DFT results

According to r²SCAN, Ta3Zr on top of a-HfO2 (remark: a learned potential made the glass; this method failed a lab check: effective work function on HfO₂) has an effective work function of 3.549 eV.
At the r²SCAN level, Co3Si on top of a-HfO2 (remark: a learned potential made the glass; this method failed a lab check: effective work function on HfO₂) shows an effective work function of 4.351 eV.
At the r²SCAN level, Pt3Ru on top of a-ZrO2 (remark: a learned potential made the glass; this method failed a lab check: effective work function on HfO₂) shows an effective work function of 4.908 eV.
At the r²SCAN level, CoRh on top of a-ZrO2 (remark: a learned potential made the glass; this method failed a lab check: effective work function on HfO₂) shows an effective work function of 4.676 eV.
According to r²SCAN, NbSc on top of a-Al2O3 (remark: a learned potential made the glass; this method failed a lab check: effective work function on HfO₂) has an effective work function of 3.464 eV.
At the r²SCAN level, crystalline Cr3Ir on top of a-HfO2 (remark: a learned potential made the glass; this method failed its lab check) shows an effective work function of 4.223 eV.
According to r²SCAN, Hf3Y on top of a-ZrO2 (remark: a learned potential made the glass; this method failed a lab check: effective work function on HfO₂) has an effective work function of 3.610 eV.
According to r²SCAN, crystalline W3Ta on top of a-Al2O3 (remark: a learned potential made the glass; this method failed its lab check) has an effective work function of 4.301 eV.
At the r²SCAN level, W3Mn on top of a-Al2O3 (remark: a learned potential made the glass; this method failed a lab check: effective work function on HfO₂) shows an effective work function of 4.04 eV.